First-principles data

crystal  space group  case  method  remark  result
monoclinic C12H8Cl2MnN4  P21/c, monoclinic  -  r²SCAN+rVV10  -  mean Bader charge (Mn) 1.45 e; mean Bader charge (C) 0.36 e; mean Bader charge (N) -1.30 e; mean Bader charge (H) 0.12 e; mean Bader charge (Cl) -0.74 e
tetragonal Al2Cu2Hf2NiPd  P-4m2, tetragonal  -  r2SCAN meta-GGA  -  field gradient Vzz (Hf) -1.58 ×10²¹ V/m²; field gradient's asymmetry (Hf) 0.13; quadrupole coupling size (Hf) 129 MHz; highest NQR line (Hf) 27.6 MHz; field gradient Vzz (Ni) 0.12 ×10²¹ V/m²; field gradient's asymmetry (Ni) 0.00
tetragonal Cs5P5Se12  P-4, tetragonal  -  SCAN  -  energy of formation -0.7 eV per atom
hexagonal I2Pu  P63mc, hexagonal  -  r²SCAN+rVV10  -  spin polarisation of current 100 %
orthorhombic Ag2SnTe3  Cmc21, orthorhombic  -  r²SCAN+rVV10  -  mean phonon frequency 99 cm-1; Debye temperature of the mean phonon frequency 190 K; widest phonon gap 15 cm-1; zero point energy 18.4 meV/atom; isochoric specific heat at 298 K 0.204 J/(g K)
monoclinic AgBiO2  C2/m, monoclinic  -  r2SCAN meta-GGA  without LO-TO splitting  top optical phonon 590 cm⁻¹
tetragonal AgCu2PS4  I-42m, tetragonal  -  r²SCAN + spin-orbit coupling  -  undoped Seebeck coefficient (900 K) -343 μV/K
Bi3AlSb2O11  Pc  -  r2SCAN meta-GGA  -  energy above hull 5 meV/atom; cohesive energy 4.50 eV/atom; density 8.41 g/cm³; formation energy with spin-orbit coupling -1.658 eV/atom
FeRh2Zn  P4/mmm  -  r2SCAN meta-GGA  -  magnetisation 1.01 T; spin polarisation at Fermi level 12 %
Bi5O7F  C2/m  -  HSE06 hybrid DFT  -  calculated least direct gap 3.51 eV; calculated band gap with spin-orbit coupling 3.12 eV; calculated least direct gap with spin-orbit coupling 3.35 eV
cubic AsRe  P213, cubic  -  r2SCAN meta-GGA  -  density 13.76 g/cm³; energy above competing phases 275 meV/atom; cohesive energy 4.93 eV/atom
hexagonal Cu5Mg  P-62m, hexagonal  -  r2SCAN meta-GGA  -  plasma frequency 8.06 eV; rms Fermi velocity 10.5 ×10⁵ m/s; resistivity times mean free path 8.09 ×10⁻¹⁶ Ω m²; lowest plasma frequency 7.56 eV; highest plasma frequency 8.98 eV; resistivity times mean free path along best axis 6.77 ×10⁻¹⁶ Ω m²
Pb(001)/ZrO2(001) (baddeleyite structure) stack  -  -  r²SCAN+rVV10  this method failed a lab check: a work of adhesion's change between two substrates  work of separation 0.440 J/m²; work of adhesion (at most twice the metal's surface energy) 0.437 J/m²; contact angle 93.6 degrees
orthorhombic AlBN2  Pca21, orthorhombic  +1.5% biaxial strain in the (001) plane  r2SCAN meta-GGA  -  longest distance from B to its first shell of neighbours 1.622 Å; strain normal to the (001) plane -1.255 %
scheelite-type scandium orthovanadate  I41/a, tetragonal  +1.5% biaxial strain in the (001) plane, other dimensions held  DFT (PBEsol)  -  static permittivity 26
Yb2TeO6  P321  -  r2SCAN meta-GGA  -  electron density of states mass 23 m_e; effective density of conduction states at 300 K 2.8e+21 per cm³; distance to the next conduction band of its spin 0.00 eV; distance to the conduction bottom of the other spin 2.80 eV; hole mass 28 m_e; hole density of states mass 11 m_e
monoclinic Co3FeMn2Si6  C2/m, monoclinic  -  optPBE-vdW  -  volume 11 Å³ per atom
NdTe(100) (Fm-3m) on a PtCoO2(11-20) (R-3m) substrate  -  -  r²SCAN+rVV10  -  work of separation 2.56 J/m²; shortest distance across 2.27 Å; contact potential -1.60 eV
Tl3OI  P63/mmc  -  HSE06 hybrid DFT  -  calculated least direct gap 1.83 eV; calculated band gap with spin-orbit coupling 1.59 eV; calculated least direct gap with spin-orbit coupling 1.59 eV
monoclinic Ba5O2Se4Sr  C2/m, monoclinic  -  HSE06 hybrid DFT  -  calculated smallest direct gap 2.894 eV
cubic MoNi2  Fd-3m, cubic  -  DFT-LDA  -  calculated band gap 0.0 eV
rhombohedral Co6Nb2Ta5  R-3m, rhombohedral  -  r2SCAN meta-GGA  -  states at the Fermi level per eV per atom of its element (Ta 5d) 0.68; states at the Fermi level per eV per atom of its element (Nb 4d) 1.06; states at the Fermi level per eV per atom of its element (Co 3d) 0.79
Co5Zn  C2/m  -  r2SCAN meta-GGA  -  log moment slope with log volume 0.47; hydrostatic bulk modulus 189 GPa
rhombohedral BiNi2O6Sm  R3, rhombohedral  -  r²SCAN+U  -  electron mass (in the ab plane) 0.50 m_e; electron mass (along c) 0.63 m_e